Within PBEsol+U, an In atom occupying a Mg lattice site in PtMgO₃ in R3c, #161 (site fraction 1/8) is found to have a calculated largest Eg near the Fermi energy of 1.115 eV and a calculated highest occupied to lowest unoccupied eigenvalue gap of 0.000 eV.